Task: estimate the Boltzmann equation in the hybrid HSE06 result for magnesium germanium nitride (I-42d) (temperature: 300).
Answer: orientationally averaged κph at T = 300 K from the BTE with HSE06 force constants 68.85 W/(m·K), phonon thermal conductivity κph in the direction where it is lowest, from the Boltzmann equation with HSE06 at 300 K 67.02 W/(m·K), κL,max/κL,min at 300 K (HSE06, BTE) 1.08, mean relative phonon linewidth at 300 K (BTE, HSE06) 0.36 % and fractional contribution of the wave-like channel to κph at T = 300 K (BTE, HSE06 force constants) 0.57 %